Calculated properties

cubic MgAl (Fd-3m, #227) by PET-OMAD-S (machine-learned potential) => unit cell volume (32 atoms) 605.7 Å³